First-principles data

According to r2SCAN, rhombohedral AgCu3 in R-3m has a resistivity times mean free path along worst axis of 9.45 ×10⁻¹⁶ Ω m².

According to r²SCAN+rVV10, tetragonal BiSnSr2N in P4/mmm has a nearest neighbours (Sn–N) of 2.32 Å, a nearest neighbours (Sr–N) of 2.64 Å and a nearest neighbours (Sr–Bi) of 3.51 Å.